## ThRe4P2 (Cmmm)
DFT (r2SCAN) results
σ_abs/V for a small spherical nanoparticle in water at λ = 400–700 nm: 5.1 μm²/μm³
σ_abs/V for a small spherical nanoparticle in water at λ = 700–1350 nm: 2.3 μm²/μm³

## Sr2AgCuO4 (P4/mmm)
HSE06 with spin–orbit coupling results
intrinsic σ/τ at 300 K: 130 ×10¹⁸ per Ω m s
intrinsic σ/τ at 600 K: 130 ×10¹⁸ per Ω m s
intrinsic σ/τ at 900 K: 130 ×10¹⁸ per Ω m s

## La3NTe3 (C2/m)
r2SCAN+rVV10 results
per-atom electron population of the occupied Te(5s) states: 1.7
occupied Te 5s band center relative to the valence band maximum: -10.31 eV
per-atom electron population of the occupied Te(5p) states: 4.6
occupied Te 5p band center relative to the valence band maximum: -1.92 eV

## CaO2H2(0001) [P-3m1] on top of Ca5P3O12F(0001) [P6_3/m]
r2SCAN+rVV10 results
work of separation (WoS): 0.667 J/m2
d_min (film–substrate): 1.65 Å
interface dipole (ID): -1.46 eV